Calculated properties

SrGd2O4 [Pnma]; hybrid DFT (HSE06); unit-cell volume (28 atoms): 425.3 Å³
Y2Mn2Ga2B [C2/m]; DFT (r2SCAN); unit cell volume (14 atoms): 233.1 Å³; volume per atom: 16.65 Å³